orthorhombic Ba₂LaO₃ [Immm]; DFT-r2SCAN; volume 19.6 Å³ per atom